First-principles data

tetragonal PdCu2Zn3 (space group P4/mmm, tetragonal)
functional: r2SCAN meta-GGA
4d-projected local density of states at the Fermi level per eV per palladium atom: 0.26
3d-projected local density of states at the Fermi level per eV per copper atom: 0.072
3d-projected local density of states at the Fermi level per eV per zinc atom: 0.007